Calculated properties

## Ac1 F6 In1 (#225)
HSE results
calculated least direct gap: 8.12 eV
calculated band gap with spin-orbit coupling: 7.47 eV
calculated least direct gap with spin-orbit coupling: 8.11 eV